Computed values

PBE+U gives Sr4WCr3O12 (#123) a volume of the unit cell (20 atoms) of 246.6 Å³.
MS-PBEl predicts that Sc3Rh2Zn (#123) has a volume of the unit cell (Z = 1) of 105.3 Å³.
PET-OMAD-S (machine-learned potential) predicts that WMo2 (#164) has a volume of the unit cell (3 atoms) of 46.39 Å³.
GGA-PBEsol gives Ti2RhCu (P4mm) a volume of the unit cell (Z = 1) of 56.71 Å³ and a volume per atom of 14.18 Å³.
WC gives Ca4CdPb2 (#166) a volume of the unit cell (hexagonal axes, 21 atoms) of 655.6 Å³.
r2SCAN+U predicts that Zn2FeInTi2(PO4)6 (#146) has a volume of the unit cell (hexagonal axes, 108 atoms) of 1325 Å³.
B3LYP gives δ-tantalum nitride (#225) a volume of the unit cell (Z = 4) of 86.88 Å³.
BEEF-vdW predicts that BaMgAl2 (#12) has a volume of the unit cell (8 atoms) of 237.2 Å³.
GGA-PBEsol predicts that Ba2PbNb3O9 (P4/mmm) has a volume of the unit cell (Z = 1) of 201.1 Å³ and a volume per atom of 13.40 Å³.
GGA-PBEsol gives Li2Sc2Zr5N8 (P3m1) a volume of the unit cell of 188.9 Å³, a number of atoms in the cell of 17 and a volume per atom of 11.11 Å³.
PET-OMat-S (machine-learned potential) gives Mn6In2N (#123) a volume of the unit cell (9 atoms) of 122.5 Å³.
MACE-MPA-0+D3(BJ) (machine-learned potential) predicts that HfSiO4 (P63mc) has a volume of the unit cell of 279.4 Å³, a number of atoms in the cell of 12 and a volume per atom of 23.28 Å³.
GGA-PBEsol gives yttrium niobate (#119) a volume of the unit cell of 174.4 Å³ and a number of atoms in the cell of 12.
SOGGA gives TaMoRuCo4Rh (Amm2) a volume of the unit cell of 194.4 Å³ and a number of atoms in the cell of 16.
BEEF-vdW gives Hf4Co3Au (Pm) a volume of the unit cell (Z = 1) of 136.8 Å³.
r2SCAN+rVV10 predicts that Mn2GeBr6 (#12) has a volume of the unit cell (Z = 2) of 495.5 Å³.
GGA-PBEsol gives Na4PtO4 (#87) a volume of the unit cell (Z = 2) of 237.3 Å³.
HSE gives Zr2InAl (#123) a volume of the unit cell of 81.90 Å³ and a number of formula units Z of 1.
HSE predicts that Sn3PbTe4 (#221) has a volume of the unit cell (8 atoms) of 261.7 Å³ and a volume per atom of 32.71 Å³.
r²SCAN gives rocksalt sodium bromide (#225) a volume of the unit cell (8 atoms) of 208.7 Å³ and a volume per atom of 26.09 Å³.
r²SCAN predicts that aluminum phosphate (#82) has a volume of the unit cell of 184.9 Å³ and a number of atoms in the cell of 12.
r²SCAN gives LaAu (#221) a volume of the unit cell (Z = 1) of 53.57 Å³ and a volume per atom of 26.79 Å³.
r2SCAN+SOC gives Sc6Ru4Ir (#44) a volume of the unit cell of 389.4 Å³ and a number of atoms in the cell of 22.
GAM predicts that Li3Y3Pd2PtSi3 (#44) has a volume of the unit cell (24 atoms) of 390.7 Å³.